Computed values

crystal	symmetry	functional	result
Cu2ZnHfS4	Pmn21, no. 31	PET-OMat-S+D3(BJ) (machine-learned potential)	unit cell volume 309.6 Å³; number of formula units Z 2; volume per atom 19.35 Å³
La2BiTeI	R3m, no. 160	r2SCAN+rVV10	unit cell volume (hexagonal axes, Z = 3) 603.1 Å³